Simulation summary

Compound, Symmetry, System, Method, Peak p-type ZT at 900 K with the lattice thermal conductivity scaled from 300 K
monoclinic Zn3In2Te6, "C2, monoclinic", temperature: 300, "derived from AMSET without the carriers' screening of phonons (r2SCAN's bands fitted to HSE06's, with spin-orbit coupling), and from the phonons' Boltzmann equation (r2SCAN+rVV10)", 0.748